Task: estimate the r2SCAN+rVV10 result for monoclinic cesium tin trichloride.
Answer: elastic constant C46 0.0 GPa

Q: What does r2SCAN+rVV10 give for a BaAg5 (0001)/Sr4As2O (001) stack (remark: this method failed a lab check: work of separation)?
A: The work of separation is 1.00 J m⁻².

Task: estimate the HSE06+BSE result for ordered Pb3Mo0.5W1.5O9 [R3, No. 146].
Answer: lowest direct exciton binding energy 0.811 eV and n at 589 nm including e–h interaction 2.454

Q: What does r²SCAN give for TiNbMo6 [Amm2, No. 38]?
A: The absolute value of eQV_zz/h at the niobium nucleus is 5.25 MHz and the frequency of the uppermost Nb NQR line is 0.864 MHz.

Q: What does r²SCAN give for Ni2PdCu [P4/mmm, No. 123] (remark: metallic, and in good metals electrons carry most of the heat)?
A: The K/G is 2.52, the longitudinal speed of sound is 5.37 km s⁻¹, the transverse speed of sound is 2.74 km s⁻¹, the average acoustic velocity is 3.07 km s⁻¹, the Debye temp. is 399 K and the κ_L,min is 1.2 W m-1 K-1.

Task: estimate the r2SCAN+rVV10 shifted to the HSE06 gap result for As2Se2S [P-1, No. 2].
Answer: refractive index n for 589 nm light polarised almost normal to the a–b plane 2.81, refractive index n_a at 589 nm 3.06 and principal refractive index at 589 nm (12° from b) 3.41
When As2Se2S (amorphous) is measured, the refractive index is 2.7 (at 1550 nm).

Task: estimate the r²SCAN result for ordered Ga0.25Al0.75As [Pmm2, No. 25].
Answer: ε_s 10.9

Task: estimate the r2SCAN + SOC result for barium monoxide (BaO) [P63/m, No. 176].
Answer: magnitude of the valence-band spin splitting 0.00 meV, VB spin-splitting coefficient α 0.00 eV Å, conduction-band spin splitting Δ_c 0.00 meV and spin-splitting parameter α of the conduction band 0.00 eV Å